Calculated properties

compound & space group & theory & result \\
\hline
SnTe$_5$ & Cmcm & r²SCAN+rVV10 & unit-cell volume 819.8 Å³; number of atoms in the cell 24 \\
Ti3PtN & Pmmm & GGA-PBEsol & unit-cell volume (Z = 1) 66.27 Å³ \\